1. Zr3Ti6CN2 [C2/m]: HSE06 volume of the unit cell 365.4 Å³, number of formula units Z 2, volume per atom 15.23 Å³
2. perovskite PbRuO3 [Pnma]: r²SCAN volume of the conventional unit cell 247.6 Å³, number of formula units Z 4
3. P1 Pt3 Tl1 [P4mm]: PBEsol cell volume 88.05 Å³, number of formula units Z 1
4. Co1 Sn1 U1 [P-62m]: r²SCAN unit cell volume 176.8 Å³, number of atoms in the cell 9
5. Pt5 S8 Se2 [P-3m1]: SevenNet-0+D3(BJ) (machine-learned potential) cell volume V 270.4 Å³, number of atoms in the cell 15, volume per atom 18.03 Å³
6. Ca1 O4 Sc2 [Fd-3m]: MS0 cell volume 761.3 Å³, number of atoms in the cell 56
7. Al1 Ni1 [P-6m2]: PBEsol cell volume (Z = 1) 24.37 Å³
8. Ga1 O2 S1 Sb1 [P4mm]: PBEsol unit-cell volume 76.76 Å³, number of atoms in the cell 5
9. Ba1 Cu1 Nd2 O5 [P4/mbm]: r²SCAN cell volume V (18 atoms) 263.2 Å³, volume per atom 14.62 Å³
10. Al1 N1 Ti2 [P6₃/mmc]: r²SCAN cell volume (8 atoms) 104.5 Å³
11. C1 Ta1 Ti2 [P2₁/m]: r²SCAN volume of the unit cell (Z = 2) 116.4 Å³
12. Cd1 Te5 Zn4 [Cm]: HSE06 unit cell volume 603.7 Å³, number of formula units Z 2